Calculated properties

tetragonal zinc(II) fluoride, on the r2SCAN structure by r²SCAN with independent particles and r²SCAN's gap, at long wavelengths => refractive index 1.55, linear birefringence 0.0272 [expt.: refractive index 1.497 (rutile, single crystal)]
zinc-blende ZnS in F-43m by r²SCAN (remark: of the electrons alone, at long wavelengths) => refractive index 2.31 [expt.: refractive index 2.368 (β, cubic, single crystal, at 589 nm)]